Simulation summary

| compound | space group | case | method | remark | result |
|---|---|---|---|---|---|
| silicon phosphide | #166 | - | PBEsol+D3(BJ) | - | lowest Γ-point phonon frequency excluding acoustic modes (imaginary reported as negative) 102.6 cm^-1 |
| PuS4Tl2Y | #10 | - | HSE06 | - | computed direct gap Eg^dir 2.27 eV |
| BiHg4Se2Cl5 | P21/c | - | r2SCAN+rVV10 | - | barycentre of the filled part of the Se 4p band referenced to the valence band edge Ev -2.07 eV; number of electrons in occupied 3p states per Cl atom 5.6; barycentre of the filled part of the Cl 3p band referenced to the valence band edge Ev -2.02 eV |
| B2 OsTi | - | - | r2SCAN | - | temperature coefficient of resistivity at 300 K 0.40 % per K; ρ(77 K) 0.42 micro-ohm cm; 300 K resistivity of a 8 nm line along the most conductive of the three axes 29 micro-ohm cm; electronic mean free path λ at T = 300 K weighted by contribution to the current 60 nm; Drude momentum relaxation time at 300 K 64 fs; electronic heat conductivity λe at 300 K by the Wiedemann–Franz–Lorenz law 170 W/mK |
| A15 Cr3Ir | - | - | BEEF-vdW | - | E_form -0.06 eV/atom |
| C7H8N2O3 | #62 | - | r2SCAN+rVV10 | - | number of electrons in occupied 2p states per N atom 2.9; barycentre of the filled part of the N 2p band referenced to the valence band edge Ev -7.10 eV |
| As2CsMg2Na | #99 | - | PBE0 | - | computed Eg 2.03 eV |
| IrPTe | P213 | - | r2SCAN | - | rms atomic displacement of iridium per Cartesian direction at 0 K 0.026 Å; rms atomic displacement of phosphorus per Cartesian direction at 0 K 0.041 Å; rms atomic displacement of tellurium per Cartesian direction at 0 K 0.029 Å |
| L12 NbZn3 | #221 | - | r2SCAN | metallic, and in good metals electrons carry most of the heat | electronic heat conductivity λe at 300 K by the Wiedemann–Franz–Lorenz law 62 W/mK; B/G 1.69; longitudinal acoustic velocity 5.50 km s⁻¹; transverse acoustic velocity 3.16 km s⁻¹; mean acoustic wave velocity 3.51 km s⁻¹; TD 426 K; minimum lattice thermal conductivity 1.1 W/mK |
| Ta2CAs2 | R-3m | - | rev-vdW-DF2 | - | computed Eg 0.00 eV |
| Cu2Nb8O21 | #12 | (110) surface, outermost layer O, subsurface O and Nb2O and, on the other side, outermost layer O, subsurface O and CuNb | r2SCAN | - | average surface energy 0.81 J m-2; isotropic part of the mean tensile surface stress 1.1 N/m |
| BBiS4Sr | #12 | electron transport | r2SCAN + spin-orbit coupling | - | Seebeck coefficient at 900 K and a carrier concentration of 1e+18 cm⁻³ -729 μV K⁻¹; Seebeck coefficient at 900 K and a carrier concentration of 1e+19 cm⁻³ -531 μV K⁻¹; Seebeck coefficient at 900 K and a carrier concentration of 1e+20 cm⁻³ -333 μV K⁻¹; Seebeck coefficient at 900 K and a carrier concentration of 1e+21 cm⁻³ -140 μV K⁻¹ |
| Cl4CuRh | #2 | - | r2SCAN+rVV10 | - | computed Eg 0.99 eV |
| AgAlTe2 | I-42d | temperature: 600, bands: hse06, carriers: holes, doping: 19 | derived from AMSET without the carriers' screening of phonons (r2SCAN's bands fitted to HSE06's, with spin-orbit coupling), and from the phonons' Boltzmann equation (r2SCAN+rVV10) | - | figure of merit zT at 600 K and optimal hole doping, with κl scaled from its 300 K value 0.71 |
| CaMg4O6Sr | #12 | - | HSE06 | - | computed smallest direct gap 4.984 eV |
| Cs2F6MnNa | #12 | - | r2SCAN+U and HSE06 | - | high-frequency dielectric constant ε∞ 2.26; lattice contribution to the static dielectric constant 4.22; optical refractive index 1.50; linear birefringence 0.023; sub-bandgap reflectance 0.040; clamped-ion polarisability 12.1 Å³ per formula unit |
| MoTa2Ti | #71 | - | r2SCAN | - | volume per atom 17.1 Å^3/atom |
| CClSr | #12 | - | r2SCAN shifted to the HSE06 gap | - | n∞ 1.76; high-frequency dielectric constant ε∞ 3.11; n(589 nm) 1.79; optical birefringence (λ → ∞) 0.126; birefringence at 589 nm 0.140; Vd 37 |
| F7In3Zr | #1 | - | r2SCAN+rVV10 and r2SCAN | signs depend on the cell's orientation | piezo constant e21 0.08 C/m²; piezo constant e22 0.99 C/m²; piezo constant e23 0.12 C/m²; piezo constant e24 0.13 C/m²; piezo constant e25 0.00 C/m²; piezo constant e26 0.35 C/m² |
| As4GeSiZn2 | #82 | electron transport | HSE06 + spin-orbit coupling | - | Seebeck coefficient at 900 K and a carrier concentration of 1e+18 cm⁻³ -565 μV K⁻¹; Seebeck coefficient at 900 K and a carrier concentration of 1e+19 cm⁻³ -372 μV K⁻¹; Seebeck coefficient at 900 K and a carrier concentration of 1e+20 cm⁻³ -206 μV K⁻¹; Seebeck coefficient at 900 K and a carrier concentration of 1e+21 cm⁻³ -103 μV K⁻¹ |
| Ge3SeTe2 | #164 | electron transport | HSE06 + spin-orbit coupling | - | Seebeck coefficient at 600 K and a carrier concentration of 1e+19 cm⁻³ -418 μV K⁻¹; Seebeck coefficient at 600 K and a carrier concentration of 1e+20 cm⁻³ -268 μV K⁻¹; Seebeck coefficient at 600 K and a carrier concentration of 1e+21 cm⁻³ -144 μV K⁻¹ |
| Y4N2Te3 | Pnna | - | r2SCAN | - | ρ 5.43 g/cm³; formation energy ΔEcp relative to the most competing phases -5 meV/atom; E_coh per atom 5.47 eV/atom |
| Ba2BiFeO6 | Fm-3m | at 600 K | r2SCAN+U | - | 50% quantile of the κL-weighted phonon frequency distribution 76 cm^-1; 90% quantile of the κL-weighted phonon frequency distribution 284 cm^-1 |
| Al2Ca2MgO12Si3 | #1 | - | r2SCAN | - | bulk modulus B 134 GPa |